Calculated properties

lithium manganese iron oxide (LiMnFeO₄) in P4₁22 by r2SCAN+U -> net magnetic moment μ 0.3 μB/atom
potassium bismuth selenide (KBiSe₂) in R3̄m, CB electrons by HSE06 + SOC -> max. power factor/τ (T = 300 K) 3.3 ×10¹⁰ W/(m K² s), max. power factor/τ (T = 600 K) 9.4 ×10¹⁰ W/(m K² s), max. power factor/τ (T = 900 K) 15 ×10¹⁰ W/(m K² s)
Ag2HfF6 in P-62m by DFT-r2SCAN -> average Ag Bader charge 0.82 e, average Hf Bader charge 2.90 e, average F Bader charge -0.76 e
InAlSb2 in I-42d, electrons by HSE06 + SOC -> thermopower S with 1e+18 carriers/cm³ at 600 K -474 μV K⁻¹, thermopower S with 1e+19 carriers/cm³ at 600 K -303 μV K⁻¹, thermopower S with 1e+20 carriers/cm³ at 600 K -160 μV K⁻¹, thermopower S with 1e+21 carriers/cm³ at 600 K -73 μV K⁻¹
Ga₂SiTe in I4̄2d by HSE06+D3 -> E_f -0.2 eV per atom
Ba4Hf3RuO12 in P4/mmm by SevenNet-l3i5 (machine-learned potential) (remark: without LO-TO splitting) -> highest-frequency Γ mode without LO–TO splitting 688 cm-1
NaYTeSe in R3m by DFT-HSE06 -> calculated energy gap 2.0 eV
cesium rhenium oxide (Cs₄ReO₅) in I4 by r2SCAN+rVV10 -> E_f -1.8 eV per atom
Gd2MoO6 in P212121 by DFT-r2SCAN (remark: the magnetic order is undecided) -> net magnetic moment μ 0.0 μB/atom
CuGaOS in P21/c by DFT-r2SCAN -> 3d-projected electron count per Cu site in the occupied bands 9.8, Cu 3d-band center vs. VBM (occupied states) -1.97 eV, 4s-projected electron count per Ga site in the occupied bands 0.7, Ga 4s-band center vs. VBM (occupied states) -8.43 eV, 4p-projected electron count per Ga site in the occupied bands 0.8, Ga 4p-band center vs. VBM (occupied states) -5.69 eV
Ir-Au-Zn compound Ir₂AuZn₄ in Cmmm, Al_Zn (11-fold site), 1 in 16 by r2SCAN+SOC (remark: doubtful: it includes the strain energy of another functional's geometry) -> substitution energy -1.0 eV
Mo-Cr compound MoCr₂ in Fd3̄m by r2SCAN+rVV10 -> ωp (E ∥ a) 3.45 eV, intraband plasma frequency for b-axis polarisation 3.45 eV, ωp,c 3.45 eV, ωp (maximum over directions) 3.45 eV
cesium hafnium selenide (Cs₄HfSe₄) in I4̄2m by r2SCAN+rVV10 shifted to the HSE06 gap -> RI (long-wavelength limit) 1.97, high-frequency dielectric constant ε∞ 3.89, refractive index n (λ = 589 nm) 2.06, birefringence in the long-wavelength limit 0.011, refractive-index anisotropy at 589 nm 0.010, Abbe number 15
Sc-Zn-Al compound ScZnAl₂ in P4/mmm by DFT-r2SCAN -> λe-ph 0.20, proportion of the total e-ph coupling strength λ carried by the three lowest-lying branches 28 %, critical temperature for superconductivity 0.00 K, anisotropic superconducting transition temperature 0.00 K, renormalized Sommerfeld coefficient γ0(1 + λep) 3.2 mJ/(K² mol of formula units), DOS at EF summed over both spin channels 0.29 per eV per atom
Th2Ru6C5 in P4/mbm by DFT-r2SCAN -> CIE L* 76, CIELAB a* 3, CIELAB b* 2, metric chroma C*ab 4
In₈P₅As₃ in P3m1, V_In⁰ (site 6 of 8), 48-atom cell by DFT-PBEsol (remark: doubtful: the moment doesn't fit the electron count, so bands are partly filled on this k-mesh) -> net spin magnetisation per cell 0.547 μ_B, maximum site-projected spin moment 0.082 μ_B
cerium iridium aluminum hydride (CeIrAlH₂) in P6₃/mmc by DFT-r2SCAN -> net magnetic moment μ 0.0 μB/atom
La-Ga-Al compound LaGa₃Al in I4mm by MACE-MPA-0 (machine-learned potential) -> lowest zone-center optical phonon frequency (negative if imaginary) 33.79 cm-1
hafnium manganese boride (HfMnB₄) in Pbam, double counting: fixed, bands: r2scan, kelvin: 600 by r2SCAN+DMFT at 600 K with a fixed double counting -> magnetic-ion contribution to the states at the poorer edge of the DMFT gap (0 if there is no gap or a wide band sets it) 0.00 %
Ba2TiO4 in P21/c, Ta on Ti's site, in the growth that favours it most by r2SCAN with HSE06 band edges (remark: further charges may be stable) -> formation energy with the Fermi level at midgap -0.77 eV
Fm-3m Co2MnSi(111) on C2/c LaNbO4(22-1) by r2SCAN+rVV10 (remark: this method failed a lab check: work of separation) -> separation work 1.85 J/m2
potassium lead iodide (K₆PbI₈) in Fm3̄m by r2SCAN+rVV10 -> E_hull 6 meV per atom, cohesive energy of the solid 2.85 eV per atom, density 3.57 g/cm^3, ΔEf with SOC -1.467 eV per atom
cobalt oxide (Co₁₅O₂₈) in P1̄ by DFT-HSE06 -> largest absolute integrated magnetization in any Co atomic sphere 2.59 μ_B
magnesium zinc oxide (MgZn₃O₄) in Pmn2₁, CB electrons by HSE06 + SOC -> thermopower S with 1e+18 carriers/cm³ at 600 K -425 μV K⁻¹, thermopower S with 1e+19 carriers/cm³ at 600 K -233 μV K⁻¹, thermopower S with 1e+20 carriers/cm³ at 600 K -81 μV K⁻¹
amorphous Si61Y39 oxide by a learned potential -> density 3.441 g/cm^3, number density (ρN) 72.022 atoms/nm³, mean cation coordination number 4.994
SnGe₂Br₆ in C2/m by rVV10 -> lowest zone-center optical phonon frequency (negative if imaginary) 15.43 cm-1
CuPd(110) in contact with YF₃(010) by r2SCAN+rVV10 with HSE06 band edges -> n-type SBH 4.15 eV
Hf3Zr3O10Se2 in Pc, (31-1) surface by r2SCAN+rVV10 -> specific surface energy 1.5 J/m2
a-B₀.₆₃N₀.₃₇:H (27 at.% H, ρ = 2.744 g/cm³) by r2SCAN+rVV10 (remark: a learned potential made the glass; the glass is under strong stress) -> vibrational specific heat (harmonic, T = 500 K) 1.55 J/g·K, vibrational specific heat (harmonic, T = 600 K) 1.77 J/g·K
Ba₄OBr₆ in P6₃mc by r2SCAN+rVV10 -> rms thermal displacement of Ba atoms parallel to c at 298 K 0.130 angstrom, rms displacement of Ba perpendicular to c at 298 K 0.121 angstrom, rms thermal displacement of O atoms parallel to c at 298 K 0.124 angstrom, rms displacement of O perpendicular to c at 298 K 0.114 angstrom, rms thermal displacement of Br atoms parallel to c at 298 K 0.151 angstrom, rms displacement of Br perpendicular to c at 298 K 0.140 angstrom
gold antimonide (Au₅Sb) in P4/mmm by DFT-r2SCAN -> CIE L* 86, CIELAB a* 1, CIELAB b* 5, metric chroma C*ab 5
strontium platinum phosphide (SrPtP) in P6̄m2 by DFT-r2SCAN -> optical absorption per unit volume of a small spherical particle in water between 400 and 700 nm 30 μm²/μm³, optical absorption per unit volume of a small spherical particle in water between 700 and 1350 nm 3.7 μm²/μm³